Calculated properties

r2SCAN gives Y2Au2Sn in P4_2/mnm a volume of the conventional unit cell of 466.6 Å³ and a number of formula units Z of 4.